| compound | symmetry | lab value | theory | refractive index | birefringence |
|---|---|---|---|---|---|
| MgGeO3 | Pbca | MgGeO3 (phase not stated): refractive index 1.755 (at 589 nm, middle principal value) | r2SCAN, of the electrons alone, at long wavelengths | 1.759 | 0.017 |
| NaSH·H2O | Cc | - | r2SCAN, of the electrons alone, at long wavelengths | 1.554 | 0.066 |
| cubic Na3PS4 | I-43m, #217 | - | r2SCAN, of the electrons alone, at long wavelengths | 1.978 | 0.000 |
| Li3NbO4 | Pmn21 | - | PBEsol, of the electrons alone, at long wavelengths | 1.805 | 0.073 |
| tetragonal Na2BeGeO4 | I-4, #82 | - | r2SCAN, of the electrons alone, at long wavelengths | 1.661 | 0.015 |
| Ge2SiO6 | P-31m | - | r2SCAN, of the electrons alone, at long wavelengths | 1.971 | 0.077 |
| hexagonal InVCl3 | P63/mmc, #194 | - | PBE+U+D3, of the electrons alone, at long wavelengths | 2.042 | 0.016 |
| orthorhombic Nd2TiO2N2 | Cmce, #64 | - | r2SCAN, of the electrons alone, at long wavelengths | 2.935 | 0.710 |
| α-Na2S2 | - | - | r2SCAN, of the electrons alone, at long wavelengths | 1.865 | 0.418 |
| monoclinic Rb2Mo3O10 | C2/c, #15 | - | r2SCAN, of the electrons alone, at long wavelengths | 1.747 | 0.084 |
| cubic NaMgCoH6 | F-43m, #216 | - | r2SCAN, of the electrons alone, at long wavelengths | 2.009 | 0.000 |
| Ba2HfTiO6 | Fm-3m | - | PBEsol, of the electrons alone, at long wavelengths | 2.360 | 0.000 |
| tetragonal Si2O(PO4)2 | I4/m, #87 | - | r2SCAN, of the electrons alone, at long wavelengths | 1.489 | 0.076 |
| beta-Si3N4 | P63/m | refractive index 2.11 (β, at 589 nm, along c) | r2SCAN, of the electrons alone, at long wavelengths | 2.001 | 0.021 |
| tetragonal scheelite BiVO4 | I41/a | BiVO4 (phase not stated): refractive index 2.45 (single crystal, at 670 nm, mean refractive index) | r2SCAN, of the electrons alone, at long wavelengths | 2.542 | 0.202 |
| Sr3As2O2Te4 | C2 | - | r2SCAN, of the electrons alone, at long wavelengths | 3.116 | 1.389 |